Simulation summary

At the r2SCAN, against HSE06's band edges level, a H interstitial defect in Sr6CaAl4O12Te in P4/mmm shows a formation energy of H_i⁺ at the VBM of 1.50 eV.